Calculated properties

BaIr2Zn in R3m | DFT (r2SCAN) | (ρλ)_max (worst transport axis): 112 ×10⁻¹⁶ Ω m² | spin polarisation of the current: 4 %
SrAg(SO4)2 in P-1 | DFT (r2SCAN) (remark: without LO-TO splitting) | ω_max(Γ): 1171 cm-1